First-principles data

## K2Mn3F12 [R-3m]
PBE+U results
strongest IR peak position: 567 cm^-1
band strength A of the most intense infrared absorption: 2164 km/mol per formula unit
total IR intensity per unit volume: 17.75 km/mol per Å³
strength of the most intense infrared absorption line normalised to the summed strength of all lines: 47 %
frequency of the highest optical mode at q = 0 neglecting LO–TO splitting: 639 cm^-1

## potassium germanium trichloride [P2<sub>1</sub>2<sub>1</sub>2<sub>1</sub>, No. 19]
r²SCAN+rVV10 results
strongest IR peak position: 231 cm^-1
band strength A of the most intense infrared absorption: 210 km/mol per formula unit
total IR intensity per unit volume: 5.87 km/mol per Å³
strength of the most intense infrared absorption line normalised to the summed strength of all lines: 26 %
frequency of the highest optical mode at q = 0 neglecting LO–TO splitting: 328 cm^-1